DFT results

Calculations on the Te self-interstitial (Teᵢ) in rhombohedral Y₆TeO₁₂ (R3̄, No. 148) (in the growth that favours it most) with r2SCAN with HSE06 band edges (remark: further charges may be stable) yield a defect formation energy at the valence band maximum (q = +6) of -5.75 eV, a defect formation energy at the valence band maximum (q = +5) of -3.94 eV, a defect formation energy at the valence band maximum (q = +4) of -3.32 eV, a defect formation energy at the valence band maximum (q = +3) of -0.82 eV and a defect formation energy at the valence band maximum (q = +2) of 1.02 eV. Calculations on Mg incorporated on the Cu sublattice (Mg(Cu)) in orthorhombic ZnCu₂SiS₄ (Pmn2₁, No. 31) (in the growth that favours it most) with r2SCAN with HSE06 band edges yield a defect formation energy at the valence band maximum (q = +1) of -0.15 eV. With r2SCAN+rVV10 with HSE06 band edges, we obtain for the H interstitial (Hᵢ) in orthorhombic CuCsS₄ (P2₁2₁2₁, No. 19) (in the growth that favours it most) a defect formation energy at the valence band maximum (q = +1) of 0.51 eV, a defect formation energy at the valence band maximum (q = 0) of 1.12 eV and a defect formation energy at the valence band maximum (q = -1) of 2.35 eV. Calculations on interstitial Tl in TlBiS2 (R-3m) (in the growth that favours it most) with r2SCAN+rVV10 with HSE06 band edges yield a defect formation energy at the valence band maximum (q = +1) of 0.97 eV and a defect formation energy at the valence band maximum (q = 0) of 1.81 eV. With r2SCAN+rVV10 with HSE06 band edges, we obtain for vanadium incorporated on the Sn sublattice in stannite SnCdAg₂S₄ (in the growth that favours it most) a defect formation energy at the valence band maximum (q = +1) of 0.21 eV, a defect formation energy at the valence band maximum (q = 0) of 0.80 eV and a defect formation energy at the valence band maximum (q = -1) of 2.09 eV. With r2SCAN+rVV10 with HSE06 band edges, we obtain for N incorporated on the Te sublattice (N(Te)) in orthorhombic SnTe (Pnma, No. 62) (in the growth that favours it most) a defect formation energy at the valence band maximum (q = 0) of 2.50 eV and a defect formation energy at the valence band maximum (q = -1) of 2.50 eV. With r2SCAN with HSE06 band edges, we obtain for interstitial Zn in Mg4ZnO5 (C2/m) (in the growth that favours it most) (remark: further charges may be stable) a defect formation energy at the valence band maximum (q = +2) of 0.19 eV, a defect formation energy at the valence band maximum (q = +1) of 4.03 eV and a defect formation energy at the valence band maximum (q = 0) of 8.36 eV. Calculations on Sn incorporated on the As sublattice (Sn(As)) in InAs (in the growth that favours it most) with r2SCAN+rVV10 with HSE06 band edges (remark: further charges may be stable) yield a defect formation energy at the valence band maximum (q = +1) of 0.97 eV, a defect formation energy at the valence band maximum (q = 0) of 0.97 eV and a defect formation energy at the valence band maximum (q = -1) of 1.47 eV.